We ran DFT-HSE06 on Nd3NiGaS7 (space group P63) (remark: 4f levels left out) and found that its computed band gap is 2.90 eV.
We ran DFT-HSE06 on RhAgCs2F6 (space group Fm-3m, no. 225) and found that its computed band gap is 3.74 eV.
When Cd4SSe2Te (space group Amm2, no. 38) (pressurized to 2 GPa) is calculated with LC-ωPBE, the computed band gap is 5.69 eV.
When ZnBiAgF6 (space group P-31c, no. 163) is calculated with DFT-HSE06, the computed band gap is 4.59 eV.
When TaLaMg2O6 (space group R-3, no. 148) (uniaxial ε_[11-20] = +3%, ε⊥ = 0) is calculated with N12, the computed band gap is 4.06 eV.
We ran BLYP on InCuNiHf (space group F-43m, no. 216) and found that its computed band gap is 0.00 eV.
When RbLiSnCl6 (space group P312) (+1.6% biaxial strain in the (0001) plane) is calculated with DFT-HSE06, the computed band gap is 4.44 eV.
We ran DFT-HSE06 on stannite InZn2CuSe4 and found that its computed band gap is 1.44 eV.
We ran DFT-r2SCAN on Hf2Cu2Ga3 (space group C2/m) and found that its computed band gap is 0.00 eV.
We ran DFT-HSE06 on URb2F6 (space group Immm, no. 71) and found that its computed band gap is 3.52 eV.
When GaCuBe2Se4 (space group I-42m, no. 121) is calculated with DFT-PBEsol, the computed band gap is 1.59 eV.
When AlLa3Te6 (space group Cmc21, no. 36) is calculated with DFT-HSE06, the computed band gap is 1.77 eV.